Q: What does PET-OMAD-S+D3(BJ) (machine-learned potential) give for monoclinic In2SSe2 (space group Cm)?
A: The cell volume V is 465.8 Å³ and the number of formula units Z is 4.